lead sulfide (110) [Fm-3m]/cesium hexachloroplumbate(IV) (110) [Fm-3m] interface by r2SCAN+rVV10 -> work of separation 0.602 J/m², shortest distance across 2.81 Å, interface dipole -1.34 eV